Computed values

## Ti4MnCo (space group P4/mmm, no. 123)
r2SCAN results
ε″ (interband, 3 eV): 16
ε″ (interband, 5 eV): 8.0

## Ti2CrIr (space group Fm-3m, no. 225), (1 1 0) surface plane, 6.4 Å film
r2SCAN+rVV10 results
workfunction: 4.6 eV